Simulation summary

PET-OMat-S (machine-learned potential) gives Pb$_{4}$STe$_{3}$ (Pm$\bar{3}$m, cubic) a unit cell volume of 268.6 Å³ and a number of formula units Z of 1.